Calculated properties

a learned potential, quasi-harmonic to first order, at constant pressure, without any electrons' part, on a structure that the potential relaxed and DFT didn't predicts that Ir4ZnAl3 [Pmmm, orthorhombic] has a constant-pressure heat capacity at 300 K from a machine-learning potential of 182.4 J/(mol K).

a learned potential, quasi-harmonic to first order, at constant pressure, without any electrons' part, on a structure that the potential relaxed and DFT didn't gives AlSb a constant-pressure heat capacity at 300 K from a machine-learning potential of 45.4 J/(mol K). Measurements on AlSb (F-43m) find a heat capacity of 45.68 J/(mol K) (sphalerite, 273.2 K, calorimetry).

a learned potential, quasi-harmonic to first order, at constant pressure, without any electrons' part, on a structure that the potential relaxed and DFT didn't gives Ni11Ir [P4/mmm, tetragonal] a constant-pressure heat capacity at 300 K from a machine-learning potential of 282 J/(mol K).

a learned potential, quasi-harmonic to first order, at constant pressure, without any electrons' part, on a structure that the potential relaxed and DFT didn't predicts that Ti3CAs [Cmcm, orthorhombic] has a constant-pressure heat capacity at 300 K from a machine-learning potential of 103.0 J/(mol K).

a learned potential, quasi-harmonic to first order, at constant pressure, on a structure that the potential relaxed and DFT didn't predicts that Ba2SrCr2MoO9 [P63/mmc, hexagonal] has a constant-pressure heat capacity at 300 K from a machine-learning potential of 298 J/(mol K).

a learned potential, quasi-harmonic to first order, at constant pressure, without any electrons' part, on a structure that the potential relaxed and DFT didn't predicts that Hf6C5 [C2/m, monoclinic] has a constant-pressure heat capacity at 300 K from a machine-learning potential of 213 J/(mol K).

a learned potential, quasi-harmonic to first order, at constant pressure, without any electrons' part, on a structure that the potential relaxed and DFT didn't gives NbO [Pm-3m, cubic] a constant-pressure heat capacity at 300 K from a machine-learning potential of 39.6 J/(mol K). Experiment gives it a heat capacity of 9.86 cal/(mol K) (298 K).

a learned potential, quasi-harmonic to first order, at constant pressure, without any electrons' part, on a structure that the potential relaxed and DFT didn't gives YHfZr2N4 [R3m, rhombohedral] a constant-pressure heat capacity at 300 K from a machine-learning potential of 159.2 J/(mol K).

a learned potential, quasi-harmonic to first order, at constant pressure, without any electrons' part, on a structure that the potential relaxed and DFT didn't predicts that orthorhombic CrVO4 has a constant-pressure heat capacity at 300 K from a machine-learning potential of 105.6 J/(mol K).

a learned potential, quasi-harmonic to first order, at constant pressure, without any electrons' part, on a structure that the potential relaxed and DFT didn't gives TaMo2C3 [P63/mmc, hexagonal] a constant-pressure heat capacity at 300 K from a machine-learning potential of 107.4 J/(mol K).

a learned potential, quasi-harmonic to first order, at constant pressure, without any electrons' part, on a structure that the potential relaxed and DFT didn't predicts that Ti5N2 [C2/c] has a constant-pressure heat capacity at 300 K from a machine-learning potential of 140.0 J/(mol K).

a learned potential, quasi-harmonic to first order, at constant pressure, without any electrons' part, on a structure that the potential relaxed and DFT didn't predicts that GaHf3N2 [P63/mmc] has a constant-pressure heat capacity at 300 K from a machine-learning potential of 127.2 J/(mol K).